Simulation summary

Zn$_{6}$SSe$_{5}$ [R3] was studied in PBEsol, where its conventional cell volume (hexagonal axes) equals 785.2 Å³ and its number of atoms in the cell equals 36. Cd$_{2}$Mg$_{2}$Te$_{3}$Se [P$\bar{4}$m2] was studied in r²SCAN+rVV10, where its unit cell volume (8 atoms) equals 255.8 Å³ and its volume per atom equals 31.98 Å³.